{"formula": "ordered Si₁.₅Ge₁.₅N₄", "sg": "Cc", "xc": "r²SCAN", "average electronic part of the relative permittivity": 4.383, "orientationally averaged refractive index in the long-wavelength limit": 2.094}
{"formula": "SrCaSiO4", "sg": "Cmcm", "xc": "EV93", "average electronic part of the relative permittivity": 3.662, "orientationally averaged refractive index in the long-wavelength limit": 1.914}